Computed values

We ran r2SCAN on a learned potential's paths on As migration by the interstitial mechanism in ZrCoAs (Pnma) (path: the easiest that leads in all three directions) and found that its energy barrier for 3D migration is 1.38 eV.